Computed values

TaNbSiC$_{3}$ (space group P3m1, No. 156) by DFT-PBEsol => unit cell volume (6 atoms) 76.17 Å³
Sc2CoAg (space group P4/mmm) by DFT-HSE06 => unit cell volume (Z = 1) 73.63 Å³, volume per atom 18.41 Å³
Ti2WSi3C6 (space group P3m1) by DFT-PBEsol => unit cell volume (12 atoms) 138.6 Å³
ZnSnP$_{2}$O$_{7}$ (space group P$\bar{1}$, No. 2) by DFT-r2SCAN => unit cell volume (Z = 2) 314.8 Å³, volume per atom 14.31 Å³
chalcopyrite MgSnAs$_{2}$ by r2SCAN+rVV10 => unit cell volume (16 atoms) 437.6 Å³
indium gallium antimonide (In$_{2}$GaSb$_{3}$) (space group P3m1, No. 156) by MACE-MPA-0 (machine-learned potential) => unit cell volume 407.9 Å³, number of formula units Z 2
InGa$_{4}$P$_{2}$Sb$_{3}$ (space group Imm2, No. 44) by PET-MAD-S 1.6 (machine-learned potential) => unit cell volume 522.1 Å³, number of formula units Z 2
magnesium zinc oxide (MgZn$_{3}$O$_{4}$) (space group I4/mmm, No. 139) by MACE-MPA-0 (machine-learned potential) => unit cell volume 161.0 Å³, number of formula units Z 2
CoPtGeSi (space group P2$_{1}$, No. 4) by DFT-PBEsol => unit cell volume 106.5 Å³, number of atoms in the cell 8
sodium mercury fluoride (NaHgF$_{2}$) (space group R$\bar{3}$m, No. 166) by SevenNet-l3i5 (machine-learned potential) (remark: doubtful: it relaxed to a cell whose proportions differ from the given one's by over 8%) => unit cell volume (hexagonal axes, 12 atoms) 205.4 Å³, volume per atom 17.11 Å³
Hf2ZrTiO8 (space group C222) by DFT-PBE => unit cell volume 326.3 Å³, number of formula units Z 2, volume per atom 13.60 Å³
Mg3Zn3S4Se2 (space group P4mm) by DFT-r2SCAN => unit cell volume 214.8 Å³, number of formula units Z 1